Computed values

DFT-r2SCAN gives AlZnAuCu$_{2}$ [P2$_{1}$/m] a quadrupole coupling size (Al) of 5.63 MHz and a highest NQR line (Al) of 1.60 MHz.
r²SCAN+rVV10 gives NbBa$_{2}$S$_{4}$ [I4/mmm] a quadrupole coupling size (Nb) of 16.9 MHz and a highest NQR line (Nb) of 2.81 MHz.
DFT-r2SCAN gives Sc2Mo2Ge2C [C2/m] a quadrupole coupling size (Mo) of 6.62 MHz, a highest NQR line (Mo) of 1.98 MHz, a field gradient Vzz (Ge) of 9.24 ×10²¹ V/m², a field gradient's asymmetry (Ge) of 0.37, a quadrupole coupling size (Ge) of 43.8 MHz and a highest NQR line (Ge) of 7.22 MHz.
DFT-r2SCAN predicts that Al$_{2}$GaZn$_{9}$ [P4/mmm] has a quadrupole coupling size (Al) of 0.436 MHz and a highest NQR line (Al) of 0.131 MHz.
DFT-r2SCAN predicts that ordered Ba$_{0.5}$Ca$_{0.5}$Ga [Cmcm] has a quadrupole coupling size (Ca) of 0.768 MHz, a highest NQR line (Ca) of 0.163 MHz, a field gradient Vzz (Ga) of 2.66 ×10²¹ V/m², a field gradient's asymmetry (Ga) of 0.09, a quadrupole coupling size (Ga) of 11.0 MHz and a highest NQR line (Ga) of 5.50 MHz.
DFT-r2SCAN gives Au5Ge2Sb2 [C2/m] a quadrupole coupling size (Sb) of 158 MHz and a highest NQR line (Sb) of 47.0 MHz.
DFT-r2SCAN predicts that ordered Ba$_{0.5}$Sr$_{0.5}$Sn$_{3}$ [R$\bar{3}$m] has a quadrupole coupling size (Sr) of 6.84 MHz and a highest NQR line (Sr) of 1.14 MHz.
DFT-r2SCAN gives Sr2Ni2Zn15 [R-3m] a quadrupole coupling size (Ni) of 6.29 MHz and a highest NQR line (Ni) of 3.14 MHz.
DFT-r2SCAN predicts that SrNi2Sn [R-3m] has a quadrupole coupling size (Ni) of 13.1 MHz, a highest NQR line (Ni) of 6.53 MHz, a field gradient Vzz (Sn) of 22.2 ×10²¹ V/m² and a field gradient's asymmetry (Sn) of 0.00.
DFT-r2SCAN gives SrCaLa2In4 [R-3m] a quadrupole coupling size (Ca) of 0.090 MHz, a highest NQR line (Ca) of 0.019 MHz, a field gradient Vzz (La) of 0.35 ×10²¹ V/m², a field gradient's asymmetry (La) of 0.00, a quadrupole coupling size (La) of 1.72 MHz and a highest NQR line (La) of 0.369 MHz.
DFT-r2SCAN predicts that SnIn$_{3}$Rb$_{3}$O$_{8}$ [R$\bar{3}$m] has a quadrupole coupling size (In) of 162 MHz, a highest NQR line (In) of 26.9 MHz, a field gradient Vzz (Sn) of 6.46 ×10²¹ V/m² and a field gradient's asymmetry (Sn) of 0.00.
DFT-r2SCAN gives SrCa2ZnO4 [Cmcm] a quadrupole coupling size (Ca) of 1.53 MHz, a highest NQR line (Ca) of 0.325 MHz, a field gradient Vzz (Zn) of 1.68 ×10²¹ V/m², a field gradient's asymmetry (Zn) of 0.87, a quadrupole coupling size (Zn) of 4.95 MHz and a highest NQR line (Zn) of 1.34 MHz.
DFT-r2SCAN predicts that Ti$_{6}$NS$_{2}$ [C2/m] has a quadrupole coupling size (S) of 4.39 MHz and a highest NQR line (S) of 2.20 MHz.
DFT-r2SCAN gives Rh$_{2}$RuLaB [P4/mmm] a quadrupole coupling size (B) of 0.208 MHz and a highest NQR line (B) of 0.104 MHz.
DFT-r2SCAN gives MnVYGe$_{2}$ [I$\bar{4}$m2] a quadrupole coupling size (Ge) of 40.8 MHz and a highest NQR line (Ge) of 6.58 MHz.
DFT-r2SCAN predicts that AuNiGe$_{2}$ [P$\bar{3}$m1] has a quadrupole coupling size (Ge) of 25.1 MHz and a highest NQR line (Ge) of 4.19 MHz.